Calculated properties

r2SCAN with HSE06 band edges predicts that a native N interstitial in Be₂PN₃ (space group Cmc2₁) has a zero-phonon transition energy for electron capture by the q = 0 defect of 3.68 eV, an E_rel (e⁻ capture at q = 0) of 0.90 eV, a mean phonon energy Eph for capture of an electron by the 0 charge state of 123 meV, a lower limit of the Huang-Rhys parameter for electron capture at q = 0 of 7.3, a classical electron capture barrier for charge state 0 of 2.16 eV and a luminescence band maximum for radiative capture of an electron by the defect with charge 0 of 2.78 eV.